Computed values

In3MoBr5 (space group C2/m, monoclinic); r2SCAN+U; volume of the unit cell: 1282 Å³; number of atoms in the cell: 36
BaMoAsO6 (space group P312, trigonal); PBEsol+U; unit cell volume (Z = 1): 129.9 Å³
Sr4IrO6 (space group R-3c); GGA-PBEsol; volume of the unit cell (hexagonal axes, Z = 6): 954.6 Å³; volume per atom: 14.46 Å³
CeGa2 (space group P6/mmm); r²SCAN; volume of the conventional unit cell: 67.92 Å³; number of formula units Z: 1; volume per atom: 22.64 Å³
CdI2-type hafnium(IV) sulfide; rev-vdW-DF2; unit cell volume (3 atoms): 66.66 Å³
ZrTi2 (space group P6/mmm, hexagonal); r²SCAN; cell volume V: 58.86 Å³; number of formula units Z: 1
HfSn3S7Se (space group P3m1, trigonal); PBE+D3(BJ); volume of the conventional unit cell: 272.1 Å³; number of atoms in the cell: 12
ScNi4Au (space group F-43m, cubic); SevenNet-0 (machine-learned potential); volume of the unit cell: 317.7 Å³; number of atoms in the cell: 24
η-Hf3N2; rev-vdW-DF2; unit cell volume (hexagonal axes, 15 atoms): 206.8 Å³
Ga4AlInN6 (space group Cmmm); HISS; unit cell volume (Z = 2): 229.3 Å³; volume per atom: 9.555 Å³
CaCu2(BO3)2 (space group I-42m, tetragonal); r2SCAN+U; cell volume: 501.2 Å³; number of atoms in the cell: 44
PdAuSn (space group F-43m); AM05; volume of the conventional unit cell: 244.8 Å³; number of formula units Z: 4
Mo5Ge3 (space group I4/mcm, tetragonal); LDA; volume of the conventional unit cell (32 atoms): 464.5 Å³; volume per atom: 14.52 Å³
hexagonal gallium monophosphide; GGA-PBE; volume of the unit cell (4 atoms): 85.20 Å³
Rb2CaZn3F12 (space group R-3m, rhombohedral); r²SCAN; unit-cell volume (hexagonal axes): 829.4 Å³; number of formula units Z: 3; volume per atom: 15.36 Å³
MgHgO2 (space group R-3m); HSE06; unit cell volume (hexagonal axes, 12 atoms): 161.0 Å³; volume per atom: 13.42 Å³
Rb2ScGaF6 (space group Fm-3m, cubic); r2SCAN+rVV10; cell volume V: 704.8 Å³; number of formula units Z: 4
Cr5IrTa6O24 (space group P2/m); r2SCAN+U; cell volume: 393.5 Å³; number of atoms in the cell: 36
Li2SnO3 (lithium metastannate) (space group C2/c, monoclinic); GGA-PBEsol; conventional cell volume (Z = 4): 283.0 Å³; volume per atom: 11.79 Å³
CsBe2GeAs3 (space group Ama2, orthorhombic); r²SCAN; unit cell volume: 607.6 Å³; number of atoms in the cell: 28
Cr2GaB (space group P63/mmc); r²SCAN; conventional cell volume (Z = 2): 92.08 Å³
Ta4OsRu3 (space group C2); GGA-PBEsol; unit cell volume (16 atoms): 250.9 Å³
Mg3Te4O11 (space group P-1, triclinic); r²SCAN; unit cell volume (36 atoms): 510.5 Å³
K2InCuCl6 (space group Fm-3m, cubic); GGA-PBEsol; conventional cell volume (Z = 4): 983.9 Å³
Mg2BiPO6 (space group Cmcm, orthorhombic); r²SCAN; unit cell volume (40 atoms): 489.6 Å³
TiOs (space group R-3m); LDA; unit-cell volume (hexagonal axes, 6 atoms): 84.04 Å³
PbNiAtO6 (space group P312); r2SCAN+U; cell volume: 114.6 Å³; number of formula units Z: 1; volume per atom: 12.73 Å³
AuCuSn2 (space group P-6m2, hexagonal); PET-OMat-S (machine-learned potential); unit cell volume (8 atoms): 172.8 Å³; volume per atom: 21.60 Å³
antifluorite dipotassium sulfide; HSE06; cell volume V: 408.0 Å³; number of formula units Z: 4; volume per atom: 34.00 Å³
SiTeS (space group Ima2, orthorhombic); HSE06+D3; unit cell volume: 388.9 Å³; number of formula units Z: 4; volume per atom: 32.41 Å³
NbOsP (space group F-43m); HSE06; volume of the conventional unit cell: 199.4 Å³; number of formula units Z: 4
TiVO4 (space group Pc, monoclinic); r2SCAN+U; cell volume: 217.9 Å³; number of atoms in the cell: 24